Mn2FeB6 (space group P63/mmc) by r²SCAN => volume of the conventional unit cell 136.6 Å³, number of atoms in the cell 18, volume per atom 7.590 Å³
rhombohedral BiAlO3 by CHGNet 0.3.0+D3(BJ) (machine-learned potential) => conventional cell volume (hexagonal axes, Z = 6) 330.1 Å³, volume per atom 11.00 Å³
trigonal Cu2ScGaO4 (space group P-3m1, #164) by RPBE => cell volume V 101.7 Å³, number of atoms in the cell 8
TcRu3 (space group P63/mmc) by r²SCAN => unit cell volume 109.1 Å³, number of atoms in the cell 8